compound  space group  method  remark  result
Nb2Sn  Pnma  r2SCAN  -  volume of the unit cell (Z = 4) 229.3 Å³; volume per atom 19.11 Å³
orthorhombic ordered In<sub>0.25</sub>Ga<sub>0.75</sub>Sb<sub>0.25</sub>As<sub>0.75</sub>  Pmm2  r2SCAN  doubtful: two programs disagree under PBEsol  unit cell volume 205.1 Å³; number of atoms in the cell 8
triclinic InNaAs  P-1  PBEsol  -  cell volume 148.4 Å³; number of atoms in the cell 6
La3AuN3  P4/mmm  r2SCAN  -  cell volume 129.3 Å³; number of atoms in the cell 7
trigonal PbGe<sub>2</sub>Se<sub>3</sub>  P-3m1  r2SCAN  -  unit cell volume 147.0 Å³; number of atoms in the cell 6
GaAs  R-3m  PBE  -  cell volume V (hexagonal axes) 292.5 Å³; number of formula units Z 6
Cs2LiCoF6  P-3m1  MS-B86bl  -  cell volume V (Z = 1) 189.2 Å³; volume per atom 18.93 Å³
CoPdSi2Ge2  R-3m  PBE  -  unit cell volume (hexagonal axes, Z = 3) 284.1 Å³
bcc Fe  Im-3m  revPBE  -  unit-cell volume 23.42 Å³; number of atoms in the cell 2
orthorhombic MgS<sub>2</sub>  Pbca  r2SCAN  -  cell volume V (Z = 8) 460.8 Å³
monoclinic In<sub>5</sub>AgTe<sub>8</sub>  C2  PBEsol  -  conventional cell volume 956.3 Å³; number of atoms in the cell 28
cubic CuFe<sub>7</sub>  Fm-3m  r2SCAN+rVV10  -  unit-cell volume 379.2 Å³; number of formula units Z 4; volume per atom 11.85 Å³
orthorhombic Cd<sub>2</sub>Sr<sub>5</sub>Sb<sub>5</sub>F  Cmcm  r2SCAN+rVV10  -  unit-cell volume 1556 Å³; number of atoms in the cell 52; volume per atom 29.93 Å³
Y2SbO2  Fmmm  r2SCAN  -  unit-cell volume (Z = 4) 392.4 Å³
triclinic C<sub>14</sub>N<sub>2</sub>H<sub>6</sub>SeO  P1  rVV10  -  volume of the unit cell (Z = 1) 248.5 Å³
ScHI2  Cmcm  HSE06+D3  -  volume of the unit cell 386.0 Å³; number of formula units Z 4; volume per atom 24.12 Å³
Nb2Mn  I4/mcm  r2SCAN+rVV10  -  volume of the conventional unit cell 194.4 Å³; number of formula units Z 4
orthorhombic Sn<sub>7</sub>InNi<sub>4</sub>  Amm2  r2SCAN+rVV10  -  unit cell volume (24 atoms) 440.7 Å³; volume per atom 18.36 Å³
beta-NaFeO2-type ZnGeN<sub>2</sub>  -  PBE  -  unit cell volume 187.7 Å³; number of atoms in the cell 16
rhombohedral Ag<sub>4</sub>BaSb<sub>2</sub>  R-3m  r2SCAN  -  conventional cell volume (hexagonal axes) 521.5 Å³; number of formula units Z 3
tetragonal CoMnS  P4/nmm  SevenNet-l3i5 (machine-learned potential)  -  cell volume V (Z = 2) 81.64 Å³
triclinic OsLi<sub>2</sub>RbCl<sub>8</sub>  P-1  r2SCAN+rVV10  -  unit cell volume 292.9 Å³; number of formula units Z 1
tetragonal SnPbBa<sub>2</sub>O<sub>6</sub>  P4/mmm  PBEsol  -  unit-cell volume (10 atoms) 148.4 Å³
4H-SnS2  P63mc  CHGNet 0.3.0+D3(BJ) (machine-learned potential)  -  unit cell volume (6 atoms) 134.9 Å³
cubic HgCsRbTe  F-43m  AM05  -  volume of the conventional unit cell (Z = 4) 651.8 Å³; volume per atom 40.74 Å³
monoclinic ordered Sn<sub>0.125</sub>Si<sub>0.875</sub>  Pm  PBEsol  -  unit-cell volume (8 atoms) 172.4 Å³
monoclinic NaSbO<sub>2</sub>  C2/c  r2SCAN+D4  -  unit-cell volume 241.3 Å³; number of atoms in the cell 16
cubic Ir<sub>6</sub>La<sub>4</sub>O<sub>19</sub>  I23  r2SCAN  -  unit cell volume (58 atoms) 744.1 Å³; volume per atom 12.83 Å³
Zr4As3PTe2Se2  P1  r2SCAN  -  cell volume V (12 atoms) 258.7 Å³; volume per atom 21.56 Å³
RbNaSb2S4  C2  r2SCAN  -  volume of the unit cell 468.6 Å³; number of formula units Z 2; volume per atom 29.29 Å³
monoclinic Lu<sub>2</sub>Si<sub>2</sub>O<sub>7</sub>  C2/m  PBEsol  -  unit cell volume (22 atoms) 275.1 Å³
cubic PdMn  Pm-3m  LDA  not the ground state  volume of the conventional unit cell (Z = 1) 27.78 Å³; volume per atom 13.89 Å³